{"formula": "LiSr2AgAs2", "sg": "P-6m2", "xc": "PBEsol", "lowest ω_opt(Γ) (< 0 if imaginary) [cm^-1]": 50.76}
{"formula": "Sc₅RhPt₄", "sg": "#123", "xc": "r2SCAN", "V_zz(Rh) [×10²¹ V/m²]": -0.61, "electric field gradient asymmetry η at the rhodium nucleus": 0.00}
{"formula": "Sc₅Hf", "sg": "#12", "xc": "r2SCAN", "mean atoms-in-molecules (AIM) basin volume for Sc [Å^3]": 18.6, "mean atoms-in-molecules (AIM) basin volume for Hf [Å^3]": 51.8}
{"formula": "PtSe₄", "sg": "#14", "xc": "HSE06", "calculated E_g^SOC [eV]": 0.00}
{"formula": "Cd₂ZnTe₂Se", "sg": "#36", "case": "valence-band holes", "xc": "HSE06+SOC", "S (900 K, doping 1e+18 cm⁻³) [uV/K]": 621, "S (900 K, doping 1e+19 cm⁻³) [uV/K]": 424, "S (900 K, doping 1e+20 cm⁻³) [uV/K]": 239, "S (900 K, doping 1e+21 cm⁻³) [uV/K]": 86}
{"formula": "Zr2AlN", "sg": "R-3m", "xc": "r2SCAN", "mean atoms-in-molecules (AIM) basin volume for Zr [Å^3]": 14.6, "mean atoms-in-molecules (AIM) basin volume for Al [Å^3]": 24.3, "mean atoms-in-molecules (AIM) basin volume for N [Å^3]": 12.2}
{"formula": "Y₃Rh₂Au", "sg": "#123", "xc": "r2SCAN", "absorption cross section per unit volume of a small sphere in water from 400 to 700 nm [μm²/μm³]": 26, "absorption cross section per unit volume of a small sphere in water from 700 to 1350 nm [μm²/μm³]": 6.5}
{"formula": "KNiPaS3", "sg": "Cmcm", "xc": "r2SCAN", "energy above hull (E_hull) [meV/atom]": 0.0, "cohesive energy E_c [eV atom⁻¹]": 5.04, "density ρ [g/cm^3]": 5.15, "SOC-corrected formation energy [eV atom⁻¹]": -1.589}
{"formula": "RbVF₄", "sg": "#15", "xc": "r2SCAN+U", "unsigned quadrupole coupling constant (QCC) of V [MHz]": 8.95, "highest zero-field quadrupole resonance frequency of the V nuclei [MHz]": 1.76}
{"formula": "C₂₀H₁₂F₄N₂", "sg": "#14", "xc": "r2SCAN+rVV10", "average volume per atom [Å³ per atom]": 10}
{"formula": "WMo₃Se₂S₆", "sg": "#187", "xc": "r2SCAN+rVV10 and r2SCAN", "remark": "signs depend on the cell's orientation", "piezoelectric coefficient d22 [pC/N]": 0.2}
{"formula": "silica (101) [I4̄2d]/orthorhombic RuAl₂ (111) heterojunction", "xc": "r2SCAN+rVV10 with HSE06 band edges", "valence band offset ΔE_v (positive if lower in the substrate) [eV]": -5.94, "conduction band offset ΔE_c (positive if lower in the substrate) [eV]": 1.30}
{"formula": "WNi2", "case": "(110) film, about 11 Å thick ({111} on the underlying cubic axes)", "xc": "PBEsol", "mean density of states in a window of roughly ±0.2 eV centred on E_F [states/eV per atom]": 0.727}
{"formula": "V₂O₃(SeO₄)₂", "sg": "#15", "case": "Si_{V} center", "xc": "DD-RSH-CAM", "(2+/3+) defect level above the top of the valence band [eV]": 1.21, "(2+/3+) defect level below the bottom of the conduction band [eV]": 4.24, "(-/0) defect level above the top of the valence band [eV]": 4.68, "(-/0) defect level below the bottom of the conduction band [eV]": 0.77}
{"formula": "Ta₂Co₂AlBi", "sg": "#122", "xc": "SevenNet-0 (machine-learned potential)", "elastic stiffness coefficient c44 [GPa]": 28.59, "isotropic Poisson ratio (VRH)": 0.383, "polycrystalline longitudinal sound velocity [km s⁻¹]": 4.139, "polycrystalline transverse sound velocity [km s⁻¹]": 1.801, "Debye temperature derived from elastic moduli [K]": 234.0}
{"formula": "Na₂S·5H₂O", "sg": "#63", "xc": "r2SCAN+rVV10", "constant-volume specific heat (Cv, 298 K) [kJ/(kg K)]": 1.46}